First-principles data

At the DFT (r2SCAN) level, MnCo3Pt2Ni2 in P-4m2 shows a unit cell volume of 98.90 Å³, a number of formula units Z of 1 and a volume per atom of 12.36 Å³. According to DFT (r2SCAN), InCu5 in Pm has a unit cell volume (6 atoms) of 79.38 Å³. At the MACE-MPA-0 (machine-learned potential) level, LaFe4Sb12 in Im-3 shows a unit cell volume (34 atoms) of 763.2 Å³. According to r2SCAN+rVV10, SCl2 in Aea2 has a unit cell volume (Z = 4) of 340.3 Å³. At the optB88-vdW level, cubic GaV4S8 shows a unit cell volume of 918.3 Å³ and a number of formula units Z of 4. At the r2SCAN+rVV10 level, RbCaCl3 in Pm-3m shows a unit cell volume of 151.4 Å³ and a number of formula units Z of 1. According to hybrid DFT (HSE06), diopside (CaMgSi2O6) in C2/c has a unit cell volume (Z = 4) of 442.8 Å³. According to DFT (r2SCAN), YPdPtAg in Pmmm has a unit cell volume (Z = 1) of 71.64 Å³ and a volume per atom of 17.91 Å³. According to DFT (PBEsol), In2GaAlSb4 in Pm has a unit cell volume of 253.5 Å³ and a number of formula units Z of 1. According to rev-vdW-DF2, Cu3AgAu4O8 in Pm has a unit cell volume of 219.8 Å³ and a number of atoms in the cell of 16. According to DFT (r2SCAN), Ga6As5Sb in Cm has a unit cell volume (Z = 2) of 576.3 Å³. At the DFT (r2SCAN) level, WC-type HfS in P-6m2 shows a unit cell volume of 34.20 Å³, a number of atoms in the cell of 2 and a volume per atom of 17.10 Å³. At the hybrid DFT (HSE06) level, Bi2SeS2 in Pnma shows a unit cell volume of 560.6 Å³, a number of formula units Z of 4 and a volume per atom of 28.03 Å³. At the hybrid DFT (HSE06) level, TaNiRh in C2 (remark: doubtful) shows a unit cell volume of 83.82 Å³ and a number of formula units Z of 2. According to DFT (r2SCAN), Ca3Pd7Ag2 in R-3m has a unit cell volume (hexagonal axes, 36 atoms) of 677.5 Å³. According to DFT (PBEsol), La4PtIn3 in Pmm2 has a unit cell volume of 236.1 Å³ and a number of atoms in the cell of 8. At the PET-MAD-S 1.6 (machine-learned potential) level, RbIn2ClBr2 in I4/mmm shows a unit cell volume of 435.3 Å³ and a number of atoms in the cell of 12. At the SevenNet-l3i5 (machine-learned potential) level, Mn2OsC6As6 in P-31m shows a unit cell volume (15 atoms) of 329.7 Å³. At the PBE+D3(BJ) level, Sb4SSeTe4 in Pm shows a unit cell volume of 291.3 Å³, a number of formula units Z of 1 and a volume per atom of 29.13 Å³. According to DFT (r2SCAN), Hf6Ru5Rh in Immm has a unit cell volume of 405.6 Å³ and a number of formula units Z of 2. At the DFT (r2SCAN) level, Li2AgPS4 in I-42m shows a unit cell volume of 318.1 Å³ and a number of atoms in the cell of 16. According to DFT (LDA), Te4As3PI4 in P3m1 has a unit cell volume of 351.6 Å³ and a number of atoms in the cell of 12. At the DFT (PBEsol) level, CuPd2In in Fm-3m shows a unit cell volume of 239.8 Å³ and a number of atoms in the cell of 16. At the r2SCAN+rVV10 level, TaOI2 in C2/m shows a unit cell volume of 429.6 Å³, a number of atoms in the cell of 16 and a volume per atom of 26.85 Å³.